Calculations on CsLiBaP$_2$O$_7$ [P2$_1$/c] with r2SCAN meta-GGA yield a splitting of the top two valence bands of 0.00 eV. Calculations on C4H8N2OS [P21/c] with r2SCAN+rVV10 yield a splitting of the top two valence bands of 0.00 eV. Calculations on Ca2SbAt [R-3m] with r2SCAN+rVV10 yield a splitting of the top two valence bands of 0.00 eV. Calculations on Fr$_3$KCl$_4$ [Cmmm] with r2SCAN+rVV10 yield a splitting of the top two valence bands of 0.00 eV.